| Formula | Space group | Method | Result |
|---|---|---|---|
| HfZrC$_{2}$ | P4/mmm | PBE+rVV10L | cell volume V (4 atoms) 50.90 Å³ |
| C$_{2}$S$_{7}$Cl$_{6}$ | P$\bar{1}$ | r2SCAN+rVV10 | conventional cell volume 738.9 Å³; number of atoms in the cell 30 |
| Mn$_{2}$Al$_{3}$Cd$_{9}$ | C2 | r2SCAN meta-GGA | unit cell volume (28 atoms) 564.7 Å³ |
| Sc$_{3}$Al$_{2}$InN$_{6}$ | P31m | DFT (PBEsol) | unit cell volume 155.3 Å³; number of formula units Z 1 |
| WNb$_{2}$C$_{3}$ | Amm2 | r2SCAN meta-GGA | conventional cell volume 134.2 Å³; number of atoms in the cell 12 |
| NiRhO$_{3}$ | R$\bar{3}$ | r2SCAN meta-GGA | volume of the conventional unit cell (hexagonal axes) 296.7 Å³; number of formula units Z 6 |
| CuAl3 | I4/mmm | DFT (PBEsol) | volume of the unit cell 118.4 Å³; number of formula units Z 2 |
| LaCu$_{3}$Mn$_{4}$O$_{11}$ | Cm | r2SCAN meta-GGA | volume of the conventional unit cell 395.2 Å³; number of atoms in the cell 38 |
| Hf$_{5}$S$_{9}$Se | P3m1 | PBE+D3(BJ) | unit-cell volume 326.7 Å³; number of formula units Z 1 |
| Ti$_{4}$RuCu | P4/mmm | DFT (PBEsol) | unit cell volume (6 atoms) 89.34 Å³ |
| SrCuSb$_{2}$ | P4/nmm | DFT (PBE) | unit cell volume (Z = 2) 213.3 Å³ |
| Ta$_{2}$TiWCo$_{8}$ | P$\bar{4}$m2 | r2SCAN meta-GGA | unit-cell volume 151.2 Å³; number of atoms in the cell 12 |
| NaLaCu$_{2}$I$_{6}$ | R$\bar{3}$ | PET-OMat-S (machine-learned potential) | conventional cell volume (hexagonal axes, 30 atoms) 1191 Å³ |
| NaMnCrF$_{6}$ | P321 | r2SCAN+U | volume of the unit cell (27 atoms) 348.6 Å³ |
| NaYPd$_{2}$Bi$_{2}$ | P6$_{3}$/mmc | DFT (PBEsol) | volume of the unit cell (Z = 2) 275.9 Å³ |
| Sr$_{2}$Pt$_{3}$AuSn$_{4}$ | P$\bar{4}$m2 | PET-OMat-S (machine-learned potential) | unit cell volume (10 atoms) 242.4 Å³ |